crystal; symmetry; case; theory; remark; E_surf [J m⁻²]
Nb4VS4(110) slab; I4/m; -; r2SCAN; -; 0.82
Li2MgCrRe2B6P12; P31m; (11-23) surface, no spin; r2SCAN; may be polar; 1.72
Zr2RhAu3(112) slab; P4mm; -; r2SCAN; -; 1.67
BaMnPtO6(11-20) slab; P312; 7.7 Å thick layer; r2SCAN+rVV10; -; 1.15
orthorhombic GdTiO3(100) slab; -; -; r2SCAN; -; 1.33
Co3NiB2; Pma2; (001) surface; r2SCAN; -; 2.97
Hf2ZrAs(130) slab; Cmcm; -; r2SCAN; -; 1.81
LiC2(21-30) slab; P6/mmm; -; r2SCAN; perhaps lowered by a distortion; 0.26
YScPt2(110) slab; Fm-3m; 7.1 Å thick layer; optB88-vdW; doubtful: it includes the strain energy of another functional's geometry; 1.28
Mg2Cd3TeSe4(101) slab; I-4m2; -; r2SCAN+rVV10; -; 0.57
Nb3Al2(201) slab; P4/mbm; -; r2SCAN; -; 2.46
Nb3NiSi3(113) slab; C2/m; NM calculation; r2SCAN; -; 1.98
Ti3Nb2C3N2; R-3m; (10-17) surface; r2SCAN; -; 1.88
BaCa3Ge2; Pmc21; (110) surface, 13.0 Å film; r2SCAN+D3(BJ)-ATM+SOC; doubtful: it includes the strain energy of another functional's geometry; 0.75
YPt2Si(201) slab; Pnma; -; r2SCAN; -; 1.48
Ta4Rh5In(110) slab; P4/mmm; 8.1 Å thick layer; r2SCAN; -; 2.43
Ni5In; Cmmm; (100) surface, 5.5 Å film; HSE06; doubtful: it includes the strain energy of another functional's geometry; 1.25
Zr5Ga3; I4/mcm; (301) surface; r2SCAN; -; 1.87
Y6C2N; C2/m; (10-1) surface; r2SCAN+rVV10; -; 1.37
YSc2Te(001) slab; Cmcm; -; r2SCAN+rVV10; -; 1.17
AgTe5; Cmcm; (100) surface; r2SCAN+rVV10; -; 0.36
BaNb4O11(11-21) slab; P6322; -; r2SCAN; -; 0.85
Y3ZrO6(11-20) slab; R-3; -; r2SCAN+rVV10; may be polar; 1.23
Nb2Co3Rh3(110) slab; Im-3m; -; r2SCAN; -; 2.55